First-principles data

Task: estimate the HSE06 with r2SCAN's spin-orbit shift result for W₀.₇₅Mo₀.₂₅Se₂/PtSe₂ bilayer.
Answer: calculated E_g(PtSe₂) 1.741 eV and calculated E_g(W0.75Mo0.25Se2) 1.741 eV